Simulation summary

Formula  Space group  Method  Debye velocity vD [km s⁻¹]  Maximum sound velocity over all directions [km s⁻¹]  Minimum sound velocity over all directions [km s⁻¹]  Polycrystalline acoustic impedance [MRayl]  κ_min (Cahill, 300 K) [W m⁻¹ K⁻¹]
trigonal gadolinium titanium tantalate  P312  r²SCAN  3.58  6.94  2.74  42.9  1.10
Be2Ge2As3P  C2  r²SCAN  4.04  6.29  3.15  27.1  0.91